DFT results

* NbMn<sub>2</sub>Se<sub>6</sub> [No. 12]: r2SCAN+rVV10 lattice vibrational entropy at 50 K 43.2 J/(mol K), lattice vibrational entropy at 100 K 122.4 J/(mol K), lattice vibrational entropy at 200 K 247.5 J/(mol K), lattice vibrational entropy at 298 K 330.3 J/(mol K), lattice vibrational entropy at 600 K 482.4 J/(mol K), lattice vibrational entropy at 1000 K 596.7 J/(mol K)
* La<sub>2</sub>P<sub>3</sub>N<sub>7</sub> [No. 15]: DFT-r2SCAN lattice vibrational entropy at 50 K 8 J/(mol K), lattice vibrational entropy at 100 K 38 J/(mol K), lattice vibrational entropy at 200 K 107 J/(mol K), lattice vibrational entropy at 298 K 170 J/(mol K), lattice vibrational entropy at 600 K 326 J/(mol K), lattice vibrational entropy at 1000 K 466 J/(mol K)
* BaSr2S3 [P-3m1]: r2SCAN+rVV10 lattice vibrational entropy at 50 K 22.2 J/(mol K), lattice vibrational entropy at 100 K 73.8 J/(mol K), lattice vibrational entropy at 200 K 157.2 J/(mol K), lattice vibrational entropy at 298 K 212.4 J/(mol K), lattice vibrational entropy at 600 K 314.4 J/(mol K), lattice vibrational entropy at 1000 K 390.0 J/(mol K)
* Ir<sub>2</sub>LaB<sub>2</sub>C [No. 139]: DFT-r2SCAN lattice vibrational entropy at 50 K 13.2 J/(mol K), lattice vibrational entropy at 100 K 45.0 J/(mol K), lattice vibrational entropy at 200 K 100.8 J/(mol K), lattice vibrational entropy at 298 K 144.0 J/(mol K), lattice vibrational entropy at 600 K 234.6 J/(mol K), lattice vibrational entropy at 1000 K 307.2 J/(mol K)
* BiTaO4 [P-1]: DFT-r2SCAN lattice vibrational entropy at 50 K 15.6 J/(mol K), lattice vibrational entropy at 100 K 44.4 J/(mol K), lattice vibrational entropy at 200 K 99.0 J/(mol K), lattice vibrational entropy at 298 K 142.8 J/(mol K), lattice vibrational entropy at 600 K 234.0 J/(mol K), lattice vibrational entropy at 1000 K 307.2 J/(mol K); vs observed: BiTaO4 (phase not stated): standard entropy 149.1 J/(mol K) (298.15 K, low-temperature heat capacity)
* TbFe(CN)<sub>6</sub>·4H<sub>2</sub>O [No. 63]: r2SCAN+rVV10 lattice vibrational entropy at 50 K 39 J/(mol K), lattice vibrational entropy at 100 K 125 J/(mol K), lattice vibrational entropy at 200 K 294 J/(mol K), lattice vibrational entropy at 298 K 434 J/(mol K), lattice vibrational entropy at 600 K 741 J/(mol K), lattice vibrational entropy at 1000 K 1004 J/(mol K)
* orthorhombic CrSmO<sub>3</sub>: r2SCAN+U lattice vibrational entropy at 50 K 5.5 J/(mol K), lattice vibrational entropy at 100 K 21.0 J/(mol K), lattice vibrational entropy at 200 K 58.5 J/(mol K), lattice vibrational entropy at 298 K 93.0 J/(mol K), lattice vibrational entropy at 600 K 168.0 J/(mol K), lattice vibrational entropy at 1000 K 229.0 J/(mol K)
* WBrCl<sub>3</sub> [No. 2]: r2SCAN+U+rVV10 lattice vibrational entropy at 50 K 29.0 J/(mol K), lattice vibrational entropy at 100 K 71.0 J/(mol K), lattice vibrational entropy at 200 K 136.5 J/(mol K), lattice vibrational entropy at 298 K 181.5 J/(mol K), lattice vibrational entropy at 600 K 265.5 J/(mol K), lattice vibrational entropy at 1000 K 328.5 J/(mol K)
* NbCuK<sub>2</sub>Se<sub>4</sub> [No. 70]: r2SCAN+rVV10 lattice vibrational entropy at 50 K 58.4 J/(mol K), lattice vibrational entropy at 100 K 140.8 J/(mol K), lattice vibrational entropy at 200 K 255.2 J/(mol K), lattice vibrational entropy at 298 K 329.6 J/(mol K), lattice vibrational entropy at 600 K 465.6 J/(mol K), lattice vibrational entropy at 1000 K 566.4 J/(mol K)
* MgBi<sub>4</sub>Te<sub>7</sub> [No. 164]: r2SCAN+rVV10 lattice vibrational entropy at 50 K 121 J/(mol K), lattice vibrational entropy at 100 K 275 J/(mol K), lattice vibrational entropy at 200 K 466 J/(mol K), lattice vibrational entropy at 298 K 582 J/(mol K), lattice vibrational entropy at 600 K 788 J/(mol K), lattice vibrational entropy at 1000 K 941 J/(mol K)
* K4HgAs2 [R-3m]: r2SCAN+rVV10 lattice vibrational entropy at 50 K 64.4 J/(mol K), lattice vibrational entropy at 100 K 149.1 J/(mol K), lattice vibrational entropy at 200 K 257.6 J/(mol K), lattice vibrational entropy at 298 K 324.8 J/(mol K), lattice vibrational entropy at 600 K 445.2 J/(mol K), lattice vibrational entropy at 1000 K 534.1 J/(mol K)
* La2WO6 [Pmn21]: DFT-r2SCAN lattice vibrational entropy at 50 K 19.8 J/(mol K), lattice vibrational entropy at 100 K 61.2 J/(mol K), lattice vibrational entropy at 200 K 141.3 J/(mol K), lattice vibrational entropy at 298 K 206.1 J/(mol K), lattice vibrational entropy at 600 K 342.9 J/(mol K), lattice vibrational entropy at 1000 K 452.7 J/(mol K); vs observed: La2WO6 (phase not stated): standard entropy 192 J/(mol K)